First-principles data

Formula & Symmetry & Theory & Result \\
\hline
Sc$_4$As$_3$Te & Cmmm & r2SCAN & Sc 3d PDOS at E$_F$ (states/eV/Sc atom) 0.45; As 4s PDOS at E$_F$ (states/eV/As atom) 0.002; As 4p PDOS at E$_F$ (states/eV/As atom) 0.053; Te 5s PDOS at E$_F$ (states/eV/Te atom) 0.002; Te 5p PDOS at E$_F$ (states/eV/Te atom) 0.058 \\
Hf$_4$NbN$_5$ & I4/m & r2SCAN & Hf 5d PDOS at E$_F$ (states/eV/Hf atom) 0.28; Nb 4d PDOS at E$_F$ (states/eV/Nb atom) 0.63; N 2p PDOS at E$_F$ (states/eV/N atom) 0.075 \\
MgNi15Al4 & P4/mmm & r2SCAN & Ni 3d PDOS at E$_F$ (states/eV/Ni atom) 0.53; Al 3p PDOS at E$_F$ (states/eV/Al atom) 0.13 \\
Mg$_3$In$_2$Ga$_4$ & C2/c & r2SCAN & In 5s PDOS at E$_F$ (states/eV/In atom) 0.11; In 5p PDOS at E$_F$ (states/eV/In atom) 0.35; Ga 4s PDOS at E$_F$ (states/eV/Ga atom) 0.10; Ga 4p PDOS at E$_F$ (states/eV/Ga atom) 0.35 \\
Ca$_5$Ag$_4$ & P2$_1$/c & r2SCAN & Ca 3d PDOS at E$_F$ (states/eV/Ca atom) 0.50; Ag 4d PDOS at E$_F$ (states/eV/Ag atom) 0.025 \\
Sc$_5$O & C2/c & r2SCAN & Sc 3d PDOS at E$_F$ (states/eV/Sc atom) 0.91; O 2p PDOS at E$_F$ (states/eV/O atom) 0.034 \\
Mg$_5$Bi$_2$ & C2/c & r2SCAN+rVV10 & Bi 6s PDOS at E$_F$ (states/eV/Bi atom) 0.021; Bi 6p PDOS at E$_F$ (states/eV/Bi atom) 0.36 \\
BaNi$_2$Rh & R3m & r2SCAN & Ba 5d PDOS at E$_F$ (states/eV/Ba atom) 0.14; Ni 3d PDOS at E$_F$ (states/eV/Ni atom) 1.08; Rh 4d PDOS at E$_F$ (states/eV/Rh atom) 0.90 \\
La$_2$Pd$_3$AlSn$_4$ & P-4m2 & r2SCAN & La 5d PDOS at E$_F$ (states/eV/La atom) 0.54; La 4f PDOS at E$_F$ (states/eV/La atom) 0.093; Pd 4d PDOS at E$_F$ (states/eV/Pd atom) 0.18; Al 3p PDOS at E$_F$ (states/eV/Al atom) 0.13; Sn 5s PDOS at E$_F$ (states/eV/Sn atom) 0.031; Sn 5p PDOS at E$_F$ (states/eV/Sn atom) 0.32 \\
ZnF$_3$ & R-3c & r2SCAN & Zn 3d PDOS at E$_F$ (states/eV/Zn atom) 0.24; F 2p PDOS at E$_F$ (states/eV/F atom) 0.28 \\
LiBiSn2Se4 & P2/m & r2SCAN+rVV10 & Bi 6s PDOS at E$_F$ (states/eV/Bi atom) 0.00; Bi 6p PDOS at E$_F$ (states/eV/Bi atom) 0.017; Sn 5s PDOS at E$_F$ (states/eV/Sn atom) 0.028; Sn 5p PDOS at E$_F$ (states/eV/Sn atom) 0.006; Se 4p PDOS at E$_F$ (states/eV/Se atom) 0.036 \\
UNiRuPt & Pmmm & r2SCAN & U 6d PDOS at E$_F$ (states/eV/U atom) 0.12; U 5f PDOS at E$_F$ (states/eV/U atom) 2.28; Ni 3d PDOS at E$_F$ (states/eV/Ni atom) 0.44; Ru 4d PDOS at E$_F$ (states/eV/Ru atom) 0.24; Pt 5d PDOS at E$_F$ (states/eV/Pt atom) 0.21 \\
Ti$_6$WAl$_3$ & P2$_1$/m & r2SCAN & Ti 3d PDOS at E$_F$ (states/eV/Ti atom) 0.83; W 5d PDOS at E$_F$ (states/eV/W atom) 0.30; Al 3p PDOS at E$_F$ (states/eV/Al atom) 0.16 \\
Sr2Pt3AuGe4 & P-4m2 & r2SCAN & Sr 4d PDOS at E$_F$ (states/eV/Sr atom) 0.39; Pt 5d PDOS at E$_F$ (states/eV/Pt atom) 0.28; Au 5d PDOS at E$_F$ (states/eV/Au atom) 0.14; Ge 4s PDOS at E$_F$ (states/eV/Ge atom) 0.040; Ge 4p PDOS at E$_F$ (states/eV/Ge atom) 0.45 \\
Mg$_5$BiSb$_2$ & Immm & r2SCAN+rVV10 & Bi 6s PDOS at E$_F$ (states/eV/Bi atom) 0.004; Bi 6p PDOS at E$_F$ (states/eV/Bi atom) 0.42; Sb 5s PDOS at E$_F$ (states/eV/Sb atom) 0.010; Sb 5p PDOS at E$_F$ (states/eV/Sb atom) 0.24 \\
PdCu3Au3 & R-3 & r2SCAN & Pd 4d PDOS at E$_F$ (states/eV/Pd atom) 0.31; Cu 3d PDOS at E$_F$ (states/eV/Cu atom) 0.11; Au 5d PDOS at E$_F$ (states/eV/Au atom) 0.085 \\
Y$_8$SiP$_3$Te$_4$ & R-3m & r2SCAN+rVV10 & Y 4d PDOS at E$_F$ (states/eV/Y atom) 0.56; Si 3p PDOS at E$_F$ (states/eV/Si atom) 0.10; P 3p PDOS at E$_F$ (states/eV/P atom) 0.058; Te 5s PDOS at E$_F$ (states/eV/Te atom) 0.003; Te 5p PDOS at E$_F$ (states/eV/Te atom) 0.080 \\
CaLaPd2Ge4 & Amm2 & r2SCAN & Ca 3d PDOS at E$_F$ (states/eV/Ca atom) 0.24; La 5d PDOS at E$_F$ (states/eV/La atom) 0.53; La 4f PDOS at E$_F$ (states/eV/La atom) 0.087; Pd 4d PDOS at E$_F$ (states/eV/Pd atom) 0.24; Ge 4s PDOS at E$_F$ (states/eV/Ge atom) 0.057; Ge 4p PDOS at E$_F$ (states/eV/Ge atom) 0.33 \\
Nb$_{14}$RuPd & Cmmm & r2SCAN & Nb 4d PDOS at E$_F$ (states/eV/Nb atom) 0.85; Ru 4d PDOS at E$_F$ (states/eV/Ru atom) 0.49; Pd 4d PDOS at E$_F$ (states/eV/Pd atom) 0.35 \\
Y$_2$Ni$_4$As$_3$P & P-4m2 & r2SCAN & Y 4d PDOS at E$_F$ (states/eV/Y atom) 0.28; Ni 3d PDOS at E$_F$ (states/eV/Ni atom) 0.40; As 4s PDOS at E$_F$ (states/eV/As atom) 0.019; As 4p PDOS at E$_F$ (states/eV/As atom) 0.22; P 3p PDOS at E$_F$ (states/eV/P atom) 0.15 \\
Ba$_2$CuOsO$_6$ & I4/mmm & r2SCAN+U & Ba 5d PDOS at E$_F$ (states/eV/Ba atom) 0.095; Cu 3d PDOS at E$_F$ (states/eV/Cu atom) 0.26; Os 5d PDOS at E$_F$ (states/eV/Os atom) 2.40; O 2p PDOS at E$_F$ (states/eV/O atom) 0.46 \\
Ca$_2$AgIn$_7$ & P-4m2 & r2SCAN & Ca 3d PDOS at E$_F$ (states/eV/Ca atom) 0.18; Ag 4d PDOS at E$_F$ (states/eV/Ag atom) 0.036; In 5s PDOS at E$_F$ (states/eV/In atom) 0.041; In 5p PDOS at E$_F$ (states/eV/In atom) 0.18 \\
Hf4GeP & P4/mcc & r2SCAN & Hf 5d PDOS at E$_F$ (states/eV/Hf atom) 0.38; Ge 4s PDOS at E$_F$ (states/eV/Ge atom) 0.005; Ge 4p PDOS at E$_F$ (states/eV/Ge atom) 0.070; P 3p PDOS at E$_F$ (states/eV/P atom) 0.087 \\
SrAu$_2$Si$_2$ & I4/mmm & r2SCAN & Sr 4d PDOS at E$_F$ (states/eV/Sr atom) 0.40; Au 5d PDOS at E$_F$ (states/eV/Au atom) 0.12; Si 3p PDOS at E$_F$ (states/eV/Si atom) 0.42 \\
Ag$_2$As$_3$Se$_6$ & C2/m & r2SCAN & Ag 4d PDOS at E$_F$ (states/eV/Ag atom) 0.17; As 4s PDOS at E$_F$ (states/eV/As atom) 0.17; As 4p PDOS at E$_F$ (states/eV/As atom) 0.044; Se 4p PDOS at E$_F$ (states/eV/Se atom) 0.47 \\
Mn$_2$CoRhAs$_2$ & Pm & r2SCAN & Mn 3d PDOS at E$_F$ (states/eV/Mn atom) 0.42; Co 3d PDOS at E$_F$ (states/eV/Co atom) 0.70; Rh 4d PDOS at E$_F$ (states/eV/Rh atom) 0.52; As 4s PDOS at E$_F$ (states/eV/As atom) 0.023; As 4p PDOS at E$_F$ (states/eV/As atom) 0.23 \\
CaRh$_2$GaGe & P4/nmm & r2SCAN & Ca 3d PDOS at E$_F$ (states/eV/Ca atom) 0.29; Rh 4d PDOS at E$_F$ (states/eV/Rh atom) 0.36; Ga 4s PDOS at E$_F$ (states/eV/Ga atom) 0.061; Ga 4p PDOS at E$_F$ (states/eV/Ga atom) 0.41; Ge 4s PDOS at E$_F$ (states/eV/Ge atom) 0.048; Ge 4p PDOS at E$_F$ (states/eV/Ge atom) 0.26 \\
Ru & Fmm2 & r2SCAN & Ru 4d PDOS at E$_F$ (states/eV/Ru atom) 0.68 \\
PdGa$_4$ & P-42$_1$c & r2SCAN & Pd 4d PDOS at E$_F$ (states/eV/Pd atom) 0.24; Ga 4s PDOS at E$_F$ (states/eV/Ga atom) 0.12; Ga 4p PDOS at E$_F$ (states/eV/Ga atom) 0.22 \\
CrGeOS & Amm2 & r2SCAN+rVV10 & Cr 3d PDOS at E$_F$ (states/eV/Cr atom) 1.13; Ge 4s PDOS at E$_F$ (states/eV/Ge atom) 0.062; Ge 4p PDOS at E$_F$ (states/eV/Ge atom) 0.22; O 2p PDOS at E$_F$ (states/eV/O atom) 0.11; S 3p PDOS at E$_F$ (states/eV/S atom) 0.40 \\
La$_2$AgC & Cmcm & r2SCAN & La 5d PDOS at E$_F$ (states/eV/La atom) 0.67; La 4f PDOS at E$_F$ (states/eV/La atom) 0.063; Ag 4d PDOS at E$_F$ (states/eV/Ag atom) 0.029; C 2p PDOS at E$_F$ (states/eV/C atom) 0.21 \\
TaNb$_4$Au & P2/m & r2SCAN & Ta 5d PDOS at E$_F$ (states/eV/Ta atom) 0.57; Nb 4d PDOS at E$_F$ (states/eV/Nb atom) 1.02; Au 5d PDOS at E$_F$ (states/eV/Au atom) 0.27 \\